Calculated properties

HfVSi4C6 (Cm) | r²SCAN (remark: another spin order may be lower) | magnetic moment 0.99 μB per formula unit
LiMgPdSn-type CoFeMnSi | r²SCAN | magnetic moment per formula unit 4.0 μB